Simulation summary

* Hg2Zn2S3Se (P3m1): PET-OMat-S (machine-learned potential) Voigt–Reuss–Hill shear modulus 19.34 GPa, VRH-averaged elastic modulus E 51.79 GPa, C11 75.18 GPa, C12 39.45 GPa, C13 36.79 GPa, C33 111.7 GPa
* monoclinic Y2O3 (C2/m, no. 12), +2.25% shear deformation between [100] and [010]: hybrid DFT (HSE06) computed minimum direct band gap 5.814 eV [experiment: unstrained Y2O3 (Ia-3): band gap = 5.6 eV (approximate value)]
* tetragonal Ca2Ni3RhSn4 (P-4m2, no. 115): DFT (r2SCAN) plasma energy 4.35 eV, vF,rms 5.54 ×10⁵ m/s, ρ0λ product 15.1 ×10⁻¹⁶ Ω m², lowest free-carrier plasma energy 3.32 eV, ħω_p (max) 4.78 eV, electrical resistivity times electron mean free path (ρ·λ) for transport along the best axis 11.9 ×10⁻¹⁶ Ω m²
* orthorhombic BaGeSe2 (Pmc21, no. 26): r²SCAN+rVV10 cv at 298 K 0.262 J g⁻¹ K⁻¹
* RbBaTaS4 (Pnma): r²SCAN+rVV10 G-modulus 11.6 GPa, modulus of elasticity 30.8 GPa, Poisson ratio 0.33, theoretical density 4.33 g cm⁻³, bulk modulus 29.6 GPa, elastic anisotropy index Aᵁ 3.5
* monoclinic SrAg2RuF8 (P2/m, no. 10): DFT (r2SCAN) average phonon frequency of the Ag atoms 85 cm^-1, average phonon frequency of the Sr atoms 125 cm^-1, average phonon frequency of the Ru atoms 266 cm^-1, average phonon frequency of the F atoms 281 cm^-1
* tetragonal NdPtSi (I41md, no. 109): DFT (r2SCAN) total DOS at the Fermi energy calculated with SOC 0.64 per eV per atom
* orthorhombic Ca2GeN (Cmcm, no. 63): DFT (r2SCAN) electric field gradient Vzz at Ge -6.42 ×10²¹ V/m², EFG asymmetry parameter η at the Ge site 0.12, magnitude of the Ge quadrupole coupling constant 30.4 MHz, highest Ge NQR frequency 5.06 MHz, electric field gradient Vzz at N 0.96 ×10²¹ V/m², EFG asymmetry parameter η at the N site 0.54
* BSb (F-43m): HSE06, on the structure from r²SCAN+rVV10, of the electrons alone, at long wavelengths birefringence Δn calculated with HSE06 0.000, HSE06 refractive index 3.194
* tetragonal Zr2Cu2Ag (P4/mbm, no. 127): DFT (r2SCAN) imaginary dielectric function ε2 (interband only) at 3 eV 14, imaginary dielectric function ε2 (interband only) at 5 eV 7.4
* trigonal HfNb2C3 (P-3m1, no. 164), (10-10) facet, 5.5 Å thick: DFT (r2SCAN) E_surf 3.7 J m⁻²
* B19 WIr (Pmma, no. 51), (001) facet: DFT (r2SCAN) N2 adsorption energy ΔE_ads in the molecular state from r2SCAN -0.41 eV
* triclinic MnC4H4O4·4H2O (P-1, no. 2): r²SCAN+U+rVV10 pressure derivative of the band gap -179 meV/GPa, computed ∂Eg/∂(ln V) 4.74 eV, computed dE_g^dir/d ln V 4.19 eV, volume scaling exponent of the magnetic moment 0.00, bulk modulus 26.6 GPa
* hexagonal BaGe3O4 (P-62c, no. 190), biaxially strained by +2.4% in the (10-10) plane, cell otherwise fixed: evGW@r²SCAN computed band gap 3.9 eV
* monoclinic Pb4O(PO4)2 (P21/c, no. 14): DFT (r2SCAN) n-type DOS effective mass 1.1 mₑ, 300 K effective density of conduction-band states NC 2.8e+19 per cm³, energy distance from the lowest conduction band to the next 0.00 eV, effective mass of a hole (m*h) 4.0 mₑ, hole DOS effective mass 4.8 mₑ, effective density of states at the valence band edge at 300 K 2.6e+20 per cm³
* HgTe (F-43m), (211) surface: r²SCAN+rVV10 E_surf 0.3 J m⁻²
* orthorhombic Y2Ge5 (Pmmn, no. 59), (112) facet, slab: large: RPBE O adsorption energy (RPBE) -0.96 eV
* monoclinic YO(OH), mobile electrons: r²SCAN + spin-orbit coupling peak thermoelectric power factor per relaxation time at 300 K for a thermopower magnitude of 100 μV/K or more 3.0 ×10¹⁰ W/(m K² s), peak thermoelectric power factor per relaxation time at 600 K for a thermopower magnitude of 100 μV/K or more 9.3 ×10¹⁰ W/(m K² s)
* orthorhombic ScMn2BC (Cmcm, no. 63): DFT (r2SCAN) bulk modulus B 170 GPa
* hexagonal TiMn2GaC2 (P63/mmc, no. 194): DFT (r2SCAN) real relative permittivity (n² − k²) at 633 nm 7.6, optical dielectric constant (imaginary part, 633 nm) 25
* cubic Ra2ZnPoO6 (Fm-3m, no. 225): hybrid DFT (HSE06) computed band gap 0.6 eV
* orthorhombic PbSnSeS (Pmm2, no. 25), ε_biax = +1% in the (100) plane: SevenNet-l3i5 (machine-learned potential) softest optical mode frequency at q = 0 (negative if unstable) -111.0 cm^-1
* orthorhombic NaHg2F5 (Cmcm, no. 63): DFT (r2SCAN) computed Eg^dir (with SOC) 2.06 eV
* monoclinic SrWON2 (P21/c, no. 14): DFT (r2SCAN) ΔHf -1.6 eV/atom